Calculated properties

1. NaAgCl2 in P4/mmm: HSE06+D3 magnetic moment 0.00 μ_B/atom
2. CsCu4Au6 in P-31m: GGA-PBE magnetic moment 0.00 μ_B/atom
3. Rh2UO6 in P42/mnm: r²SCAN magnetic moment 0.00 μ_B/atom
4. RuNiCo2 in P4/mmm, at 6 GPa: vdW-DF magnetic moment 1.02 μ_B/atom